DFT results

Within r²SCAN with spin–orbit coupling, electron carriers in monoclinic Na5NpO6 in C2/m (remark: The undoped crystal's own electrons and holes change the coefficient by 10 μV/K or more up to 10¹⁹ per cm³ at 600 K and up to 10²⁰ at 900 K, and the second set's often at heavier doping and lower temperature too. Those values, of which some even have their sign reversed, hang on the gap, and on giving electrons and holes the same relaxation time. r2SCAN usually makes a gap too narrow. HSE06 gives these bands a gap of 2.94 eV; The electrons are so heavy that they may hop rather than move in bands, which the calculation assumes) is found to have a S at carrier concentration 1e+19 cm⁻³ and T = 600 K of -607 μV K⁻¹, a S at carrier concentration 1e+20 cm⁻³ and T = 600 K of -421 μV K⁻¹ and a S at carrier concentration 1e+21 cm⁻³ and T = 600 K of -216 μV K⁻¹.